Formula & Symmetry & Functional & Density of states at the Fermi level [per eV per atom] \\
\hline
hexagonal Sr₅Pa₃O₁₂ & P6̄2m & r²SCAN & 0.33 \\
tetragonal SrCaMg₂ & P4/mmm & r²SCAN & 0.86 \\
hexagonal RhZn₁₅ & P6̄m2 & r²SCAN & 0.20 \\
monoclinic ScZr₄Ru & C2/m & r²SCAN & 0.78 \\
hexagonal Ti₂NiSb₂ & P6₃/mmc & r²SCAN & 0.44 \\
monoclinic Y₄PTe₂S & P2/m & r2SCAN+rVV10 & 0.36 \\
tetragonal ScMnRu₂ & P4/mmm & r²SCAN & 0.69 \\
hexagonal Hf₆AlBi₂ & P6̄2m & r²SCAN & 0.18 \\
tetragonal Sc₂Rh₃Al & P4/mmm & r²SCAN & 0.26 \\
Mg8Zn2Ga3 & Cmmm & r²SCAN & 0.38 \\
orthorhombic Y₂Ni₃Ga₅ & Ibam & r²SCAN & 0.44 \\
tetragonal Mg₂TaRh₅B₂ & P4/mbm & r²SCAN & 0.24 \\
YNi6P4 & P-6m2 & r²SCAN & 0.37 \\
tetragonal Ti₂Co₂Pd & P4/mbm & r²SCAN & 0.52 \\
monoclinic Ni₆CuGa₃ & P2₁/m & r²SCAN & 0.52 \\
Ru4Al3P & Pmmm & r²SCAN & 0.44 \\